Calculated properties

[DFT (r2SCAN)] Gd4B4O11F2 (C2/c): phonon entropy at 50 K = 25 J/(mol K), phonon entropy at 100 K = 92 J/(mol K), phonon entropy at 200 K = 233 J/(mol K), phonon entropy at 298 K = 357 J/(mol K), phonon entropy at 600 K = 638 J/(mol K), phonon entropy at 1000 K = 882 J/(mol K)
[DFT (r2SCAN)] Sc3Mg2 (P4/mmm): convex hull distance ΔE_hull = 12 meV atom⁻¹, crystal binding energy relative to isolated atoms = 3.12 eV atom⁻¹, electronic density of states at the Fermi level N(E_F) = 0.90 per eV per atom, band-structure Sommerfeld coefficient γ_band = 10.65 mJ/(mol K²), volumetric mass density = 2.57 g cm⁻³
[DFT (r2SCAN)] Zn2TeS (Cm): phonon entropy at 50 K = 19.2 J/(mol K), phonon entropy at 100 K = 52.4 J/(mol K), phonon entropy at 200 K = 105.6 J/(mol K), phonon entropy at 298 K = 141.6 J/(mol K), phonon entropy at 600 K = 209.2 J/(mol K), phonon entropy at 1000 K = 259.6 J/(mol K)
[DFT (r2SCAN)] CuZnF6 (R-3): isochoric molar heat capacity at 50 K = 28.0 J/(mol K), isochoric molar heat capacity at 100 K = 80.0 J/(mol K), isochoric molar heat capacity at 200 K = 142.4 J/(mol K), isochoric molar heat capacity at 298 K = 168.8 J/(mol K), isochoric molar heat capacity at 600 K = 190.4 J/(mol K), isochoric molar heat capacity at 1000 K = 196.0 J/(mol K)
[r2SCAN+rVV10] La6Ir2SeS3 (C2/m): convex hull distance ΔE_hull = 29 meV atom⁻¹, crystal binding energy relative to isolated atoms = 6.21 eV atom⁻¹, electronic density of states at the Fermi level N(E_F) = 0.57 per eV per atom, band-structure Sommerfeld coefficient γ_band = 16.2 mJ/(mol K²), volumetric mass density = 7.25 g cm⁻³, formation enthalpy with spin-orbit coupling = -1.822 eV atom⁻¹
[PBEsol+DMFT] CsNbCl3 (P6_3/mmc): γ = 6.460 mJ/(mol K²)
[DFT (r2SCAN)] Ca5(PO4)3 (P6_3/m): convex hull distance ΔE_hull = 39 meV atom⁻¹, crystal binding energy relative to isolated atoms = 5.81 eV atom⁻¹, electronic density of states at the Fermi level N(E_F) = 0.05 per eV per atom, band-structure Sommerfeld coefficient γ_band = 2.4 mJ/(mol K²), volumetric mass density = 3.04 g cm⁻³
[DFT (r2SCAN)] Fr2LaF6 (P-62m): convex hull distance ΔE_hull = 61 meV atom⁻¹, electronic density of states at the Fermi level N(E_F) = 1.22 per eV per atom, band-structure Sommerfeld coefficient γ_band = 25.92 mJ/(mol K²), volumetric mass density = 6.24 g cm⁻³, formation enthalpy with spin-orbit coupling = -3.246 eV atom⁻¹
[DFT (r2SCAN)] Y2NiIrGa4 (Amm2): convex hull distance ΔE_hull = 15 meV atom⁻¹, crystal binding energy relative to isolated atoms = 4.69 eV atom⁻¹, electronic density of states at the Fermi level N(E_F) = 0.47 per eV per atom, band-structure Sommerfeld coefficient γ_band = 8.80 mJ/(mol K²), volumetric mass density = 8.26 g cm⁻³, formation enthalpy with spin-orbit coupling = -0.763 eV atom⁻¹
[DFT (r2SCAN)] RhCu2Al7 (P4/mnc): convex hull distance ΔE_hull = 9 meV atom⁻¹, crystal binding energy relative to isolated atoms = 4.24 eV atom⁻¹, electronic density of states at the Fermi level N(E_F) = 0.23 per eV per atom, band-structure Sommerfeld coefficient γ_band = 5.3 mJ/(mol K²), volumetric mass density = 4.64 g cm⁻³
[r2SCAN, harmonic, at constant volume] LiI (Fm-3m): C_v (r2SCAN, harmonic, T = 298 K) = 48.2 J/(mol K); vs experimental value: heat capacity = 51.04 J/(mol K) (298 K)
[DFT (r2SCAN)] MgScIrPt (F-43m): lowest optical-branch frequency at the BZ center (negative for an imaginary mode) = 124.1 cm^-1, average linear thermal expansion coefficient at 300 K = 10.11 ppm/K, average Grüneisen parameter at 300 K = 1.978, isobaric heat capacity at 300 K = 94.76 J/(mol K), 298.15 K entropy = 130.04 J/(mol K)
[DFT (r2SCAN)] MoPd9Au2 (P4/mmm): convex hull distance ΔE_hull = 25 meV atom⁻¹, crystal binding energy relative to isolated atoms = 4.19 eV atom⁻¹, electronic density of states at the Fermi level N(E_F) = 0.94 per eV per atom, band-structure Sommerfeld coefficient γ_band = 26.6 mJ/(mol K²), volumetric mass density = 13.06 g cm⁻³, formation enthalpy with spin-orbit coupling = -0.077 eV atom⁻¹
[r2SCAN+rVV10] Y6Sn2SbSe3 (C2/m): convex hull distance ΔE_hull = 23 meV atom⁻¹, crystal binding energy relative to isolated atoms = 5.23 eV atom⁻¹, electronic density of states at the Fermi level N(E_F) = 0.21 per eV per atom, band-structure Sommerfeld coefficient γ_band = 6.1 mJ/(mol K²), volumetric mass density = 5.81 g cm⁻³, formation enthalpy with spin-orbit coupling = -1.570 eV atom⁻¹
[PBEsol+DMFT] TaNi7 (P-6m2): γ = 26.688 mJ/(mol K²)
[DFT (r2SCAN)] Ba2SeO5 (I4mm): phonon entropy at 50 K = 25.6 J/(mol K), phonon entropy at 100 K = 72.8 J/(mol K), phonon entropy at 200 K = 148.0 J/(mol K), phonon entropy at 298 K = 205.6 J/(mol K), phonon entropy at 600 K = 327.2 J/(mol K), phonon entropy at 1000 K = 424.8 J/(mol K)
[PBEsol+DMFT] ε-Ti2N (P4_2/mnm): γ = 4.140 mJ/(mol K²)
[PBEsol+DMFT] delafossite RhPdO2: γ = 1.880 mJ/(mol K²)
[r2SCAN+U] La4Co3O10 (Fmm2): convex hull distance ΔE_hull = 24 meV atom⁻¹, electronic density of states at the Fermi level N(E_F) = 0.06 per eV per atom, band-structure Sommerfeld coefficient γ_band = 2.4 mJ/(mol K²), volumetric mass density = 7.12 g cm⁻³
[r2SCAN with the coupling to phonons] Nb: electronic heat capacity coefficient calculated with r2SCAN, after any correction for spin-orbit interaction = 8.49 mJ/(mol K²); vs experimental value: Sommerfeld coefficient = 7.8 mJ/(mol K²) (normal state, low-temperature specific heat)
[DFT (r2SCAN)] CoPdPt3 (C2/m): convex hull distance ΔE_hull = 33 meV atom⁻¹, crystal binding energy relative to isolated atoms = 5.26 eV atom⁻¹, electronic density of states at the Fermi level N(E_F) = 0.98 per eV per atom, band-structure Sommerfeld coefficient γ_band = 11.55 mJ/(mol K²), volumetric mass density = 17.09 g cm⁻³, formation enthalpy with spin-orbit coupling = -0.080 eV atom⁻¹
[DFT (r2SCAN)] LaV2Ge2 (I4/mmm): convex hull distance ΔE_hull = 51 meV atom⁻¹, crystal binding energy relative to isolated atoms = 4.78 eV atom⁻¹, electronic density of states at the Fermi level N(E_F) = 0.60 per eV per atom, band-structure Sommerfeld coefficient γ_band = 7.10 mJ/(mol K²), volumetric mass density = 6.61 g cm⁻³
[DFT (r2SCAN)] Mn2Pd8Sb (C2/m): convex hull distance ΔE_hull = 18 meV atom⁻¹, crystal binding energy relative to isolated atoms = 4.19 eV atom⁻¹, electronic density of states at the Fermi level N(E_F) = 0.35 per eV per atom, band-structure Sommerfeld coefficient γ_band = 9.0 mJ/(mol K²), volumetric mass density = 10.63 g cm⁻³, formation enthalpy with spin-orbit coupling = -0.389 eV atom⁻¹
[DFT (r2SCAN)] TiNbInC (P-6m2): convex hull distance ΔE_hull = 0.0 meV atom⁻¹, crystal binding energy relative to isolated atoms = 5.96 eV atom⁻¹, electronic density of states at the Fermi level N(E_F) = 0.34 per eV per atom, band-structure Sommerfeld coefficient γ_band = 3.24 mJ/(mol K²), volumetric mass density = 7.26 g cm⁻³
[PBEsol+DMFT] Nb2CoIrNi8 (P-4m2): γ = 133.8 mJ/(mol K²)
[harmonic phonons (r2SCAN+U, with PBEsol+U's Born charges)] double perovskite Ba2NiMoO6 (Fm-3m): r2SCAN+U top-to-bottom frequency ratio of the first phonon gap (1 if gapless) = 1.07, zero-point energy (r2SCAN+U) = 58.1 meV atom⁻¹, r2SCAN+U vibrational entropy S_vib at 298 K = 223 J/(mol K), r2SCAN+U harmonic constant-volume heat capacity at 298 K = 201 J/(mol K), octahedral tilt frequency ω_tilt (r2SCAN+U, negative if imaginary) = 150 cm^-1
[r2SCAN+rVV10, quasi-harmonic to first order, at constant pressure, with the electrons' part, if any] Tm13In2 (C2/m): heat capacity at constant pressure at 300 K (r2SCAN) = 384 J/(mol K)
[DFT (r2SCAN)] Mg2Al3TiS8 (R-3m): isochoric molar heat capacity at 50 K = 41 J/(mol K), isochoric molar heat capacity at 100 K = 140 J/(mol K), isochoric molar heat capacity at 200 K = 260 J/(mol K), isochoric molar heat capacity at 298 K = 304 J/(mol K), isochoric molar heat capacity at 600 K = 337 J/(mol K), isochoric molar heat capacity at 1000 K = 344 J/(mol K)
[DFT (r2SCAN)] Ti6RhSe2 (P-62m): convex hull distance ΔE_hull = 71 meV atom⁻¹, crystal binding energy relative to isolated atoms = 5.06 eV atom⁻¹, electronic density of states at the Fermi level N(E_F) = 0.59 per eV per atom, band-structure Sommerfeld coefficient γ_band = 12.42 mJ/(mol K²), volumetric mass density = 6.30 g cm⁻³
[DFT (r2SCAN)] Ir7Si (Fm-3m): convex hull distance ΔE_hull = 109 meV atom⁻¹, crystal binding energy relative to isolated atoms = 6.92 eV atom⁻¹, electronic density of states at the Fermi level N(E_F) = 0.54 per eV per atom, band-structure Sommerfeld coefficient γ_band = 10.24 mJ/(mol K²), volumetric mass density = 20.38 g cm⁻³, formation enthalpy with spin-orbit coupling = -0.106 eV atom⁻¹
[DFT (r2SCAN)] Sc6CP3 (P2_1/c): convex hull distance ΔE_hull = 66 meV atom⁻¹, crystal binding energy relative to isolated atoms = 5.37 eV atom⁻¹, electronic density of states at the Fermi level N(E_F) = 0.63 per eV per atom, band-structure Sommerfeld coefficient γ_band = 14.9 mJ/(mol K²), volumetric mass density = 3.43 g cm⁻³
[DFT (r2SCAN)] Ca2BiScO6 (P2_1/c): isochoric molar heat capacity at 50 K = 27 J/(mol K), isochoric molar heat capacity at 100 K = 84 J/(mol K), isochoric molar heat capacity at 200 K = 164 J/(mol K), isochoric molar heat capacity at 298 K = 201 J/(mol K), isochoric molar heat capacity at 600 K = 235 J/(mol K), isochoric molar heat capacity at 1000 K = 244 J/(mol K)